Oxygen incorporated on the bismuth sublattice in BiMgSr2Sb (Cmc21, No. 36) was studied in HSE06, where its donor level (+1/0) above Ev equals 0.89 eV, its donor level (+1/0) below Ec equals 0.29 eV, its acceptor level (0/−1) above Ev equals 1.17 eV and its acceptor level (0/−1) below Ec equals 0.00 eV.
A defect pair of chlorine incorporated on the oxygen sublattice and magnesium incorporated on the copper sublattice in cuprous oxide (Cu2O) (Pn-3m, No. 224) was studied in r2SCAN (remark: Cl_O–Mg_Cu can rearrange into a lower defect), where its double donor level (+2/+1) above Ev equals -0.46 eV.